Simulation summary

optB88-vdW predicts that NiSi2 [Fm-3m] has a volume of the unit cell of 163.7 Å³ and a number of atoms in the cell of 12. DFT (PBE) predicts that cubic LaOF [F4̄3m] has a volume of the unit cell of 191.5 Å³ and a number of atoms in the cell of 12. SOGGA gives In₃GaAsSb₃ [Pm] a volume of the unit cell of 248.9 Å³, a number of formula units Z of 1 and a volume per atom of 31.12 Å³. optPBE-vdW gives Al₅N₃P₂ [R3̄m] a volume of the unit cell (hexagonal axes, 30 atoms) of 337.1 Å³. DFT (r2SCAN) gives Rb2W2O7 [P21/c] a volume of the unit cell of 340.8 Å³ and a number of atoms in the cell of 22. r²SCAN+U gives BaCeO3 [Pnma] a volume of the unit cell of 343.0 Å³, a number of formula units Z of 4 and a volume per atom of 17.15 Å³. DFT (PBEsol) predicts that the indium aluminum nitride In₃AlN₄ [Amm2] has a volume of the unit cell of 226.0 Å³ and a number of formula units Z of 2. DFT (LDA) predicts that the lanthanum ruthenium phosphide LaRu₂P₂ [Fmmm] has a volume of the unit cell (Z = 4) of 335.8 Å³. DFT (r2SCAN) predicts that the platinum selenide Pt₃Se₂ [R32] has a volume of the unit cell (hexagonal axes) of 282.3 Å³ and a number of atoms in the cell of 15. hybrid DFT (HSE06) gives the aluminum oxide Al₁₂O₁₇ [Cmcm] a volume of the unit cell (Z = 4) of 1232 Å³. MS1 predicts that the Ta-Fe-Pt-Pd compound TaFePtPd [I4̄m2] has a volume of the unit cell (Z = 2) of 115.9 Å³. PET-OMAD-S (machine-learned potential) predicts that ordered W₀.₅Mo₀.₅B₂ [R3̄m] has a volume of the unit cell (hexagonal axes) of 325.5 Å³ and a number of atoms in the cell of 36. DFT (r2SCAN) predicts that the Lu-Pd-Al compound LuPd₂Al [Fm3̄m] has a volume of the unit cell (Z = 4) of 273.8 Å³ and a volume per atom of 17.11 Å³. r²SCAN+rVV10 gives the thallium strontium oxide Tl₂SrO₄ [Fd3̄m] a volume of the unit cell (Z = 8) of 921.8 Å³. DFT (r2SCAN) predicts that the Y-Co-Cu compound Y₂Co₁₅Cu₂ [R3̄m] has a volume of the unit cell (hexagonal axes) of 727.9 Å³ and a number of atoms in the cell of 57. DFT (r2SCAN) gives Ba₂Pt₆GeAs [R3̄m] a volume of the unit cell (hexagonal axes) of 652.2 Å³ and a number of atoms in the cell of 30. DFT (PBEsol) predicts that Pb₄Sn₄Se₂Te₃S₃ [Pm] has a volume of the unit cell (16 atoms) of 463.8 Å³. WC gives the Sc-Cu-Zn compound Sc₃Cu₂Zn [P4/mmm] a volume of the unit cell (Z = 1) of 100.4 Å³. DFT (r2SCAN) gives the Mn-Co compound Mn₃Co₂ [R3̄m] a volume of the unit cell (hexagonal axes, Z = 3) of 185.1 Å³. DFT (r2SCAN) predicts that the Nb-Ni-Ir-Ga compound NbNiIrGa [I4̄m2] has a volume of the unit cell of 114.0 Å³ and a number of formula units Z of 2. DFT (LDA) predicts that rock-salt CdS [Fm-3m] has a volume of the unit cell of 152.5 Å³ and a number of formula units Z of 4. DFT (PBE) gives GeSi₇ [Pmm2] a volume of the unit cell of 166.5 Å³ and a number of formula units Z of 1. DFT (PBEsol) gives the titanium iridium silicide TiIrSi [Pnma] a volume of the unit cell (12 atoms) of 171.5 Å³ and a volume per atom of 14.30 Å³. hybrid DFT (HSE06) gives InAl₂GaBAs₅ [Cm] a volume of the unit cell of 435.4 Å³ and a number of atoms in the cell of 20. r²SCANh predicts that NaNbO3 [Pna21] has a volume of the unit cell (Z = 4) of 235.0 Å³. DFT (PBE) gives the manganese iron phosphide MnFe₂P [I4̄] a volume of the unit cell of 361.3 Å³ and a number of atoms in the cell of 32. mBEEF gives Ag₂HgGeS₄ [I4̄2m] a volume of the unit cell of 374.0 Å³ and a number of formula units Z of 2. DFT (r2SCAN) predicts that the titanium gallium boride Ti₂GaB₆ [R3̄m] has a volume of the unit cell (hexagonal axes) of 235.5 Å³, a number of atoms in the cell of 27 and a volume per atom of 8.722 Å³. vdW-DF-cx predicts that the strontium magnesium germanide SrMgGe [F4̄3m] has a volume of the unit cell (Z = 4) of 344.6 Å³ and a volume per atom of 28.71 Å³. PET-OMat-S (machine-learned potential) gives Mg3Sb2 [P-3m1] a volume of the unit cell of 132.7 Å³ and a number of atoms in the cell of 5. DFT (r2SCAN) gives BaLuTe₂Cl [P4/mmm] a volume of the unit cell (5 atoms) of 176.2 Å³. hybrid DFT (HSE06) predicts that YTiSbO6 [Pna21] has a volume of the unit cell of 419.0 Å³ and a number of formula units Z of 4.